Al2NiPt [Fm-3m] by PET-OMat-S (machine-learned potential) → cell volume V 215.4 Å³, number of formula units Z 4
LaMgGa2Al2 [P-3m1] by r2SCAN meta-GGA → cell volume V 124.0 Å³, number of atoms in the cell 6
NbTaLi2O6 [C2/m] by MACE-MPA-0+D3(BJ) (machine-learned potential) → cell volume V 477.6 Å³, number of formula units Z 4, volume per atom 11.94 Å³
TiMnCaN3 [Cmcm] by r2SCAN meta-GGA → cell volume V (24 atoms) 297.8 Å³
Zn8Pt [I4/mmm] by r2SCAN meta-GGA → cell volume V (18 atoms) 251.8 Å³
NbRuO4 [Cmmm] by GGA-PBE → cell volume V (12 atoms) 137.6 Å³
ZnSr2Sb2 [Pmmn] by r2SCAN meta-GGA → cell volume V (Z = 2) 321.9 Å³
SrRbAs [P4/nmm] by r2SCAN meta-GGA → cell volume V (6 atoms) 238.0 Å³, volume per atom 39.67 Å³
K2TeBr4I2 [I4/m] by GGA-PBEsol → cell volume V 641.3 Å³, number of atoms in the cell 18
TiIn2Sn [P-62m] by r2SCAN meta-GGA → cell volume V 270.5 Å³, number of atoms in the cell 12, volume per atom 22.54 Å³
Ca3PBr3 [Pm-3m] by PET-OMat-S (machine-learned potential) → cell volume V (Z = 1) 205.1 Å³
In [Fm-3m] by GGA-PBEsol → cell volume V 101.1 Å³, number of atoms in the cell 4
Ba2Ga3PbH3 [P3m1] by r2SCAN meta-GGA → cell volume V 188.3 Å³, number of formula units Z 1
Ta3W6Nb2Mo [Immm] by r2SCAN+D3(BJ)-ATM+SOC → cell volume V 395.3 Å³, number of formula units Z 2, volume per atom 16.47 Å³
ZnNiAgLa [R3m] by DFT-LDA → cell volume V (hexagonal axes, Z = 3) 227.7 Å³, volume per atom 18.98 Å³
cubic indium nitride by r2SCAN+rVV10 → cell volume V (Z = 4) 123.8 Å³